Sc2B2S (R-3m); DFT (r2SCAN); enthalpy of formation -1.3 eV per atom
CuGe2InP4 (I-4); hybrid DFT (HSE06); enthalpy of formation -0.2 eV per atom
HLi4Si2 (Cmmm); DFT (r2SCAN); enthalpy of formation -0.3 eV per atom
Ge3La3Sc (P-6m2); LAK (remark: doubtful: it includes the strain energy of another functional's geometry); enthalpy of formation -0.7 eV per atom
AlB2-type TiB2 (P6/mmm); MACE-MPA-0 (machine-learned potential); enthalpy of formation -1.1 eV per atom [lab value: formation enthalpy -323.84 kJ/mol (AlB2 type, 298 K)]
AsPSnZn (Cc); r2SCAN+D3(BJ); enthalpy of formation -0.3 eV per atom
Ag3Cs3F13 (P-1); r2SCAN+rVV10; enthalpy of formation -1.9 eV per atom
KNbO8V2 (Pnma); r2SCAN+rVV10; enthalpy of formation -2.7 eV per atom
MoSi2-type Al2Fe; DFT (PBE); enthalpy of formation -0.4 eV per atom [lab value: Al2Fe (P-1): formation enthalpy -18.9 kcal/mol, or -0.273 eV/atom (298 K)]
thallium(III) selenide (C2/c); DFT (r2SCAN); enthalpy of formation -0.3 eV per atom
AgK2Se4V (Fddd); r2SCAN+rVV10; enthalpy of formation -1.0 eV per atom
ordered Na0.75Li0.25H2OCl (C2/m); DFT (PBE); enthalpy of formation -1.4 eV per atom
AuMg4Pt (I4/mcm); DFT (PBE); enthalpy of formation -0.5 eV per atom
K3H2(OH) (Cm); rev-vdW-DF2; enthalpy of formation -0.8 eV per atom
Al5Ni7Ti3 (R3m); DFT (PBE); enthalpy of formation -0.6 eV per atom
FeO(OH) (I41md); r2SCAN+U; enthalpy of formation -1.4 eV per atom [lab value: FeO(OH) (goethite (α), Pnma): formation enthalpy -559.3 kJ/mol (298 K)]
KAu3S2 (P63mc); HSEsol; enthalpy of formation -0.5 eV per atom
ordered PtHg0.5Zn0.5 (P4/mmm); DFT (r2SCAN); enthalpy of formation -0.3 eV per atom
K2NiB2S5 (P2/c); DFT (r2SCAN); enthalpy of formation -0.8 eV per atom
Y2ScGaN4 (R-3m); PET-OMAD-S (machine-learned potential); enthalpy of formation -1.4 eV per atom
HfSnTe4 (I-4); PET-OMAD-S (machine-learned potential); enthalpy of formation -0.2 eV per atom
Ni2RhZn2 (Cmmm); DFT (r2SCAN); enthalpy of formation -0.2 eV per atom
KLiS2Zn (I-4m2); DFT (r2SCAN); enthalpy of formation -1.3 eV per atom
Br2FRb (Cmcm); r2SCAN+rVV10; enthalpy of formation -1.5 eV per atom
Ir2RaSi2 (I4/mmm); DFT (PBEsol); enthalpy of formation -0.7 eV per atom
Al2GaLi3O6 (C2/m); DFT (r2SCAN); enthalpy of formation -2.7 eV per atom
zincblende indium antimonide (F-43m); DFT (r2SCAN); enthalpy of formation -0.2 eV per atom [lab value: formation enthalpy -7.44 kcal/mol (298 K)]
GaH3Mn (Pm-3m); DFT (r2SCAN); enthalpy of formation 0.2 eV per atom
scandium diboride (I41/amd), spin polarisation off; DFT (r2SCAN); enthalpy of formation -0.8 eV per atom [lab value: ScB2 (P6/mmm): formation enthalpy -63.3 kcal/mol (298 K)]
beta-silver tetraiodomercurate; HSEsol; enthalpy of formation -0.4 eV per atom
Li7Pd2 (P-3m1); DFT (r2SCAN); enthalpy of formation -0.2 eV per atom
perovskite-type BGdRh3; DFT (PBE); enthalpy of formation -0.8 eV per atom